* NbO [Pm-3m], at 300 K: r2SCAN meta-GGA cubic anharmonic force as a percentage of the harmonic force at classical thermal displacements 14, four-phonon percentage of the total scattering rate of heat-carrying phonons 17, percentage contribution of tunneling to thermal conductivity 1
* GdRuGa₃ [Pm3̄m]: r2SCAN+rVV10, with independent particles thin-film extinction coefficient (k) at λ = 193 nm 2.36, film RI at 193 nm 1.52